{"formula": "RbTlBeCl₄", "sg": "P2₁/m", "xc": "r2SCAN+rVV10", "cell volume (14 atoms) [Å³]": 374.4}
{"formula": "ZrTeI", "sg": "P-1", "xc": "r2SCAN", "cell volume (Z = 4) [Å³]": 413.9}
{"formula": "Ta5Zr", "sg": "Cmmm", "xc": "rev-vdW-DF2", "cell volume [Å³]": 223.6, "number of atoms in the cell": 12, "volume per atom [Å³]": 18.63}
{"formula": "ScHf2Fe9", "sg": "R-3m", "xc": "PET-OMat-S (machine-learned potential)", "cell volume (hexagonal axes, 36 atoms) [Å³]": 487.0, "volume per atom [Å³]": 13.53}
{"formula": "hexagonal cadmium(II) selenide", "xc": "optB86b-vdW", "cell volume [Å³]": 115.6, "number of atoms in the cell": 4, "volume per atom [Å³]": 28.90}
{"formula": "Zn₂PbSn", "sg": "Pm", "xc": "MACE-MPA-0 (machine-learned potential)", "remark": "doubtful", "cell volume [Å³]": 92.28, "number of atoms in the cell": 4}
{"formula": "PtPd₂Li", "sg": "P4/mmm", "xc": "HSE06", "cell volume (Z = 1) [Å³]": 57.11}
{"formula": "SbSeO", "sg": "I4/mmm", "xc": "MACE-MPA-0 (machine-learned potential)", "cell volume [Å³]": 240.1, "number of formula units Z": 4}